Computed values

Crystal; Symmetry; Method; Result
CoTbMg; Pnma; GGA-PBE; "unit-cell volume 237.0 Å³; number of atoms in the cell 12; volume per atom 19.75 Å³"
La3YLu2Sb3Bi3; Cm; HSE; "unit cell volume 780.9 Å³; number of atoms in the cell 24"
Cu2Be; I4/mmm; GGA-PBEsol; cell volume (6 atoms) 60.36 Å³
Ag3Ca3PAs2; P-6; MACE-MPA-0 (machine-learned potential); "volume of the unit cell 192.5 Å³; number of atoms in the cell 9"
KAlTe2; I-42d; GGA-PBEsol; "volume of the conventional unit cell 562.2 Å³; number of formula units Z 4"
AlNi4Y; Cmmm; r²SCAN; unit cell volume (12 atoms) 165.8 Å³
ZnNi2Hf; P4/mmm; LDA; "unit cell volume 52.00 Å³; number of formula units Z 1; volume per atom 13.00 Å³"
Zn2AlBiO6; R3; GGA-PBEsol; cell volume V (hexagonal axes, 30 atoms) 325.2 Å³
Au3AsSe4; I-42m; vdW-DF-C09; "unit cell volume 423.9 Å³; number of formula units Z 2"
A15 Ta3Au; Pm-3n; GGA-PBE; "volume of the conventional unit cell (8 atoms) 143.8 Å³; volume per atom 17.98 Å³"
Mo4Hf5; P-3m1; AM05; "conventional cell volume 163.5 Å³; number of atoms in the cell 9; volume per atom 18.17 Å³"
CuSr2Sb2O8; C2/m; optB88-vdW; "unit-cell volume 450.1 Å³; number of atoms in the cell 26"
Sn2AgTeSe2; Cmc21; r²SCAN+rVV10; conventional cell volume (Z = 4) 677.8 Å³
Ga6ZnCa; P4/mmm; PET-OMat-S (machine-learned potential); "cell volume 156.9 Å³; number of atoms in the cell 8"
CrMoRu6; P-6m2; GGA-PBEsol; "conventional cell volume (Z = 1) 106.8 Å³; volume per atom 13.35 Å³"
Sr2H2ClBr; P4mm; PW91; "unit cell volume 126.4 Å³; number of atoms in the cell 6; volume per atom 21.07 Å³"
Zn6Pd3ZrHf2; Imm2; GGA-PBEsol; "volume of the unit cell 374.4 Å³; number of formula units Z 2"
SnCuPtMg; F-43m; r²SCAN; unit cell volume (16 atoms) 261.8 Å³
BePbGeO4; I-4; GGA-PBEsol; unit cell volume (Z = 2) 188.4 Å³
AuRbI2Br; C2/m; r²SCAN+rVV10; unit cell volume (20 atoms) 738.6 Å³
Nd2Be2O5; C2/c; r²SCAN; "volume of the conventional unit cell 394.9 Å³; number of atoms in the cell 36"
Zn2Ta; Cmmm; GGA-PBEsol; unit cell volume (Z = 4) 179.9 Å³
InGaSc2N4; P-42m; WC; "unit cell volume 110.9 Å³; number of formula units Z 1"
GaSr3Na3Sb4; P63mc; HSE; "unit cell volume (22 atoms) 720.7 Å³; volume per atom 32.76 Å³"